When BaCu3Sb2 [C2/m] is calculated with DFT-r2SCAN, the permittivity at 633 nm (ε1) is 7.4 and the permittivity at 633 nm (ε2) is 13. We ran DFT-r2SCAN on Nb$_{2}$V$_{3}$Ni [R$\bar{3}$m, #166] and found that its permittivity at 633 nm (ε1) is 0.71 and its permittivity at 633 nm (ε2) is 34. We ran r2SCAN+rVV10 on Th2IrI2 [C2/m] and found that its permittivity at 633 nm (ε1) is 7.8 and its permittivity at 633 nm (ε2) is 4.2. We ran r2SCAN+rVV10 on La$_{5}$CoBi$_{2}$ [Pbam, #55] and found that its permittivity at 633 nm (ε1) is 5.6 and its permittivity at 633 nm (ε2) is 15. When Co$_{2}$Ni$_{4}$Cu [R$\bar{3}$m, #166] is calculated with DFT-r2SCAN, the permittivity at 633 nm (ε1) is -13 and the permittivity at 633 nm (ε2) is 20. We ran DFT-r2SCAN on Sr$_{2}$PdSn$_{6}$ [Amm2, #38] and found that its permittivity at 633 nm (ε1) is -2.3 and its permittivity at 633 nm (ε2) is 16. When Co2Al2Ge [P-3m1] is calculated with DFT-r2SCAN, the permittivity at 633 nm (ε1) is 2.8 and the permittivity at 633 nm (ε2) is 13. When PtCuZnAl [F$\bar{4}$3m, #216] is calculated with DFT-r2SCAN, the permittivity at 633 nm (ε1) is -11 and the permittivity at 633 nm (ε2) is 2.5. We ran DFT-r2SCAN on Cu$_{3}$Au$_{2}$ [C2/m, #12] and found that its permittivity at 633 nm (ε1) is -9.7 and its permittivity at 633 nm (ε2) is 9.0. When Pt$_{2}$AgSn [Fm$\bar{3}$m, #225] is calculated with DFT-r2SCAN, the permittivity at 633 nm (ε1) is -4.8 and the permittivity at 633 nm (ε2) is 8.0. We ran DFT-r2SCAN on YNi4In8 [I4/mmm] and found that its permittivity at 633 nm (ε1) is 4.5 and its permittivity at 633 nm (ε2) is 25. We ran DFT-r2SCAN on La3Ni3Cu [Cmcm] and found that its permittivity at 633 nm (ε1) is -1.2 and its permittivity at 633 nm (ε2) is 23. When Fe$_{3}$Rh$_{4}$Al [Pmmm, #47] is calculated with DFT-r2SCAN, the permittivity at 633 nm (ε1) is 4.3 and the permittivity at 633 nm (ε2) is 28. When HfNbGe [Pnma, #62] is calculated with DFT-r2SCAN, the permittivity at 633 nm (ε1) is 3.3 and the permittivity at 633 nm (ε2) is 21. When AgMg$_{3}$Se$_{4}$ [Pm$\bar{3}$m, #221] is calculated with DFT-r2SCAN, the permittivity at 633 nm (ε1) is 2.2 and the permittivity at 633 nm (ε2) is 2.4. We ran DFT-r2SCAN on Cu$_{7}$Zn$_{2}$Al$_{2}$ [Imm2, #44] and found that its permittivity at 633 nm (ε1) is -11 and its permittivity at 633 nm (ε2) is 16. We ran DFT-r2SCAN on Mn$_{2}$CoIr [I$\bar{4}$m2, #119] and found that its permittivity at 633 nm (ε1) is 0.28 and its permittivity at 633 nm (ε2) is 24. When Ir$_{3}$PdAl$_{4}$ [P4/mmm, #123] is calculated with DFT-r2SCAN, the permittivity at 633 nm (ε1) is -2.6 and the permittivity at 633 nm (ε2) is 11. When TbNiAl$_{4}$ [Cmcm, #63] is calculated with DFT-r2SCAN, the permittivity at 633 nm (ε1) is 0.79 and the permittivity at 633 nm (ε2) is 23. We ran DFT-r2SCAN on YCuIn$_{2}$ [I4/mmm, #139] and found that its permittivity at 633 nm (ε1) is -5.1 and its permittivity at 633 nm (ε2) is 25. We ran DFT-r2SCAN on Ni$_{8}$AlB$_{2}$ [C2/m, #12] and found that its permittivity at 633 nm (ε1) is -7.8 and its permittivity at 633 nm (ε2) is 18. We ran DFT-r2SCAN on TaNbW [Cmcm, #63] and found that its permittivity at 633 nm (ε1) is -0.18 and its permittivity at 633 nm (ε2) is 22. When trizinc diantimonide (Zn$_{3}$Sb$_{2}$) [P$\bar{4}$2$_{1}$m, #113] is calculated with DFT-r2SCAN, the permittivity at 633 nm (ε1) is 22 and the permittivity at 633 nm (ε2) is 17. We ran DFT-r2SCAN on Ba$_{4}$PdAu$_{3}$ [Pmm2, #25] and found that its permittivity at 633 nm (ε1) is -1.1 and its permittivity at 633 nm (ε2) is 8.7.